First-principles data

## AgTlTe (Pnma)
GGA-PBEsol results
unit cell volume: 321.9 Å³
number of formula units Z: 4
volume per atom: 26.82 Å³